First-principles data

Compound & Symmetry & Case & Theory & Remark & Result \\
\hline
BaAu$_{2}$F$_{8}$ & I$\bar{4}$ & - & r2SCAN meta-GGA & signs depend on the cell's orientation & Pockels coefficient r$_{51}$ 0.98 pm/V; Pockels coefficient r$_{63}$ 0.96 pm/V; Pockels coefficient r$_{13}$ 0.77 pm/V; Pockels coefficient r$_{41}$ 0.30 pm/V \\
Al2PuCmO6 & Cm & - & r2SCAN meta-GGA & - & electron effective mass 6.60 m_0 \\
Pd$_{12}$Cu$_{3}$Au & P4/mmm & - & r2SCAN meta-GGA & - & Fermi-level density of states 1.18 per eV per atom \\
CuNbF$_{8}$ & P$\bar{1}$ & - & HSE06 hybrid DFT & - & calculated smallest direct gap 3.89 eV; calculated band gap including spin-orbit coupling 3.84 eV \\
RaInAlSe$_{4}$ & P4/nbm & - & r2SCAN+rVV10 & - & net magnetization 0.0 Bohr magnetons per atom \\
La$_{2}$Ni$_{2}$SiAs & P$\bar{6}$m2 & - & r2SCAN meta-GGA & - & DOS within ~0.2 eV of E$_{F}$ 0.562 states/eV per atom; orientationally averaged unscreened plasma frequency 2.980 eV; intraband plasma energy for polarisation parallel to the basal plane 3.617 eV; c-axis Drude plasma frequency 0.695 eV; ρ$_{0λ}$ averaged over transport directions 26.42 10⁻¹⁶ Ω m²; product of resistivity and electron mean free path in the ab plane 17.93 10⁻¹⁶ Ω m² \\
NaI·2H2O & P-1 & electrons & r2SCAN + SOC & - & peak relaxation-time-normalized power factor at 300 K 2.6 ×10¹⁰ W/(m K² s); peak relaxation-time-normalized power factor at 600 K 7.1 ×10¹⁰ W/(m K² s); peak relaxation-time-normalized power factor at 900 K 13 ×10¹⁰ W/(m K² s) \\
PbZr0.75Sn0.25O3/La0.5Bi0.5ScO3 on BaSnO3(001) & - & - & a dielectric-dependent hybrid + SOC & this method failed a lab check: barrier for electrons & E$_{c}$(La$_{0.5}$Bi$_{0.5}$ScO$_{3}$) - E$_{c}$(PbZr$_{0.75}$Sn$_{0.25}$O$_{3}$) 0.349 eV \\
V2Cr4C3N3 & P3m1 & - & DFT (PBEsol) & - & B$_{0}$ 364 GPa \\
MgPd3Al2 & P4/mmm & (001) surface, ending in half a plane of Mg over Pd & r2SCAN meta-GGA & - & vacuum work function 3.2 eV \\
Sr2PI & R-3m & on the lattice of Sr2AsI & DFT (PBEsol) & - & hole effective mass m$_{h}$* harmonically averaged over directions 0.703 m_0; G$_{Hill}$ 17.77 GPa; Young's modulus (Voigt–Reuss–Hill average) 43.63 GPa; C$_{11}$ 56.98 GPa; C$_{12}$ 14.09 GPa \\
hexagonal cesium nickel fluoride & P6$_{3}$/mmc & at 300 kelvin & r2SCAN+U & - & single-grain lattice thermal conductivity κ$_{l}$ (a axis, 100 nm grain) 0.76 W/(m·K); lattice thermal conductivity along the b axis within a single 100 nm grain 0.76 W/(m·K); phonon thermal conductivity in the c direction inside one 100 nm grain 9.5 W/(m·K) \\